{"compound": "Li4CuAl3O8", "space_group": "#166", "method": "r²SCAN", "magnetic moment per formula unit [μB]": 0.00}
{"compound": "Nb7O8", "space_group": "#65", "method": "r²SCANh", "magnetic moment per formula unit [μB]": 0.00}